Task: estimate the r2SCAN result for Ni8Ga2Sb [C2/m].
Answer: real permittivity ε′ at 633 nm -7.0 and dielectric loss factor ε″ at 633 nm wavelength 16

Task: estimate the r2SCAN result for GaMg2AgS4 [Pmn2_1].
Answer: net spin moment 0.00 Bohr magnetons per atom

Q: What does HSE06 give for interstitial H in Bi2Se2S [Pnma] (remark: further charges may be stable)?
A: The (+/−) thermodynamic transition level above the valence band edge is 1.45 eV and the (+/−) thermodynamic transition level below the conduction band edge is 0.09 eV.

Q: What does r2SCAN+rVV10 give for BiAgCl4 [C2/c]?
A: The energy separation ΔE to the next valence band is 0.00 eV.

Task: estimate the vdW-DF3-opt2 result for Ru2Mn2YLaP4 [C222].
Answer: calculated energy band gap 0.00 eV

Q: What does PBEsol give for Ga5Hf3 [Pmmm]?
A: The enthalpy of formation is -0.49 eV per atom.

Q: What does r2SCAN+U+rVV10 give for CrIn2RbBr6 [P2_1/c]?
A: The net spin moment is 0.30 Bohr magnetons per atom.

Q: What does r2SCAN give for In2Rh2Ba [C2/m]?
A: The enthalpy of formation is -0.49 eV per atom.

Q: What does r2SCAN+rVV10 give for Si24.6Al13.2O48.5N13.7 glass (remark: a learned potential made the glass)?
A: The mass density is 2.730 g cm⁻³, the elastic modulus (E) is 131.028 GPa, the average coordination number of the cations is 4.110, the mean bond length ⟨d⟩ is 1.719 angstrom and the formation energy per atom is -2.544 eV per atom.

Q: What does r2SCAN+U give for a (01-12)-oriented surface of VKCs2F6 [R-3m] (top layer F, then 2 Cs, from the bulk band edges)?
A: The VBM depth below vacuum is 3.78 eV.

Q: What does HSE06 give for substitutional Mg on the Al site in α-spodumene (AlLiSi2O6) (remark: further charges may be stable)?
A: The (0/−) thermodynamic transition level above the valence band edge is 0.92 eV and the (0/−) thermodynamic transition level below the conduction band edge is 6.62 eV.

Task: estimate the r2SCAN shifted to the HSE06 gap result for SnGeSi2 [I-42d].
Answer: long-wavelength refractive index 3.64, optical dielectric constant 13.2, refractive index at 589 nm 4.63, birefringence in the long-wavelength limit 0.015, optical birefringence at 589 nm 0.013 and optical absorption edge at 1 μm⁻¹ (direct transitions only) 1.89 eV